Computed values

formula; symmetry; functional; volume [Å³/atom]
V2MoRe; Fm-3m; r2SCAN; 14.0